First-principles data

Within r2SCAN+rVV10, rhombohedral Ca$_{6}$MoH$_{12}$ (No. 148) is found to have a unit cell volume (hexagonal axes) of 714.2 Å³ and a number of formula units Z of 3. EuCl2 (Pnma) was studied in DFT-r2SCAN, where its unit cell volume equals 302.3 Å³ and its number of atoms in the cell equals 12. Within DFT-HSE06, tetragonal NaBVO$_{4}$ (No. 82) is found to have a unit cell volume (Z = 2) of 170.5 Å³ and a volume per atom of 12.18 Å³. trigonal InAl$_{2}$NP$_{2}$ (No. 156) was studied in PET-OMat-S (machine-learned potential), where its unit cell volume (12 atoms) equals 226.2 Å³. Hg<sub>3</sub>MgSSeTe<sub>2</sub> (Cm, monoclinic) was studied in DFT-PBEsol (remark: doubtful: two programs disagree under PBEsol), where its unit cell volume equals 479.3 Å³, its number of formula units Z equals 2 and its volume per atom equals 29.95 Å³. hexagonal Ge$_{3}$Sn$_{3}$P$_{6}$N$_{2}$ (No. 174) was studied in PET-MAD-S 1.6 (machine-learned potential), where its unit cell volume equals 323.1 Å³ and its number of formula units Z equals 1. rhombohedral PuGa$_{3}$ (No. 166) was studied in DFT-r2SCAN, where its unit cell volume (hexagonal axes, 48 atoms) equals 931.7 Å³ and its volume per atom equals 19.41 Å³. trigonal ordered Hf$_{0.25}$Zr$_{0.75}$P (No. 156) was studied in DFT-r2SCAN, where its unit cell volume (16 atoms) equals 295.9 Å³ and its volume per atom equals 18.50 Å³. monoclinic HCFC-31 (No. 4) was studied in rev-vdW-DF2, where its unit cell volume (Z = 2) equals 133.7 Å³. Within MS2, copper aluminate spinel is found to have a unit cell volume (Z = 8) of 523.0 Å³. LaVO4 (P21/c) was studied in r2SCAN+U, where its unit cell volume equals 334.3 Å³ and its number of atoms in the cell equals 24. Within r2SCAN+U, GeVO4 (P-421m) is found to have a unit cell volume of 114.7 Å³ and a number of formula units Z of 2. Within DFT-PBEsol, orthorhombic Ca$_{3}$PSb (No. 25) is found to have a unit cell volume of 168.3 Å³ and a number of atoms in the cell of 5. orthorhombic Ba$_{2}$Au$_{2}$In (No. 71) was studied in DFT-PBEsol, where its unit cell volume equals 293.2 Å³ and its number of atoms in the cell equals 10. Within LAK, SrLaAgIn (F-43m) is found to have a unit cell volume of 519.9 Å³ and a number of formula units Z of 4. Within SevenNet-l3i5 (machine-learned potential), hexagonal ZrOsGe (No. 189) is found to have a unit cell volume of 152.2 Å³, a number of formula units Z of 3 and a volume per atom of 16.91 Å³.